Computed values

Crystal & Space group & Case & Method & Result \\
\hline
In$_5$PdCa & P4/mmm & - & r²SCAN & volume 23.8 Å³ per atom \\
TiAl$_4$O$_8$ & C2/m & (7 1 $\bar{1}$) slab, AlO2 (out of TiAl4O8) termination above Al3TiO6 (out of TiAl4O8) and TiAl4O8 & r²SCAN & filled surface states above valence top 1.10 eV; tensile surface stress averaged over directions -0.2 N/m \\